DFT results

* GeSn3O4 (P4mm): rVV10 unit cell volume 142.3 Å³, number of atoms in the cell 8, volume per atom 17.78 Å³
* Fe3Co3LiGe4 (R3m): PET-OMat-S (machine-learned potential) unit cell volume (hexagonal axes, Z = 3) 415.5 Å³, volume per atom 12.59 Å³
* γ-TaNO: PBEsol unit cell volume (Z = 8) 322.2 Å³
* SnGeSi6 (Pm): r2SCAN unit cell volume 176.2 Å³, number of atoms in the cell 8
* TiZrC (C2/m): r²SCAN+SOC unit cell volume 182.9 Å³, number of formula units Z 4
* C15 Ni2Lu: PBE unit cell volume 356.5 Å³, number of formula units Z 8
* PrSeCl (P4/nmm): SevenNet-0 (machine-learned potential) unit cell volume (Z = 2) 150.0 Å³, volume per atom 25.00 Å³
* ordered CdSe0.5Te0.5 (P3m1): LDA unit cell volume 119.0 Å³, number of atoms in the cell 4, volume per atom 29.76 Å³